DFT results

Crystal, Symmetry, Case, Method, Result
tetragonal LaInGa2, P4/mmm, -, DFT (r2SCAN), energy above hull 158 meV/atom; cohesive energy 3.50 eV/atom; states at Fermi level 0.47 per eV per atom; unenhanced Sommerfeld coefficient 4.48 mJ/(mol K²); density 6.88 g/cm³
orthorhombic Dy2OS2, Pnma, -, DFT (r2SCAN), isochoric heat capacity (50 K) 28.5 J/(mol K); isochoric heat capacity (100 K) 63.5 J/(mol K); isochoric heat capacity (200 K) 97.5 J/(mol K); isochoric heat capacity (298 K) 110.5 J/(mol K); isochoric heat capacity (600 K) 120.5 J/(mol K); isochoric heat capacity (1000 K) 123.0 J/(mol K)
rhombohedral K4Au7Ge2, R-3m, -, DFT (r2SCAN), energy above hull 0.0 meV/atom; cohesive energy 3.08 eV/atom; states at Fermi level 0.23 per eV per atom; unenhanced Sommerfeld coefficient 7.2 mJ/(mol K²); density 8.14 g/cm³; formation energy with spin-orbit coupling -0.370 eV/atom
monoclinic Ba4IrAuBr2, P2/m, -, r²SCAN+rVV10, energy above hull 28 meV/atom; cohesive energy 4.12 eV/atom; states at Fermi level 0.66 per eV per atom; unenhanced Sommerfeld coefficient 12.40 mJ/(mol K²); density 6.37 g/cm³; formation energy with spin-orbit coupling -1.189 eV/atom
orthorhombic HoNiGe, Pnma, -, DFT (r2SCAN), energy above hull 0.0 meV/atom; states at Fermi level 0.54 per eV per atom; unenhanced Sommerfeld coefficient 3.78 mJ/(mol K²); density 9.50 g/cm³
orthorhombic YMg2Pd, Cmcm, -, DFT (r2SCAN), energy above hull 0.0 meV/atom; cohesive energy 3.44 eV/atom; states at Fermi level 0.53 per eV per atom; unenhanced Sommerfeld coefficient 5.00 mJ/(mol K²); density 4.61 g/cm³
FeSn, -, "(10-11) surface slab, about 8 Å thick, with Ge for the outermost Sn", PBEsol+DMFT, electronic heat capacity coefficient γ 54.82 mJ/(mol K²)
cubic RuCo2Ga, Fm-3m, on the lattice of FeCo2Ga, PBEsol+DMFT, electronic heat capacity coefficient γ 68.88 mJ/(mol K²)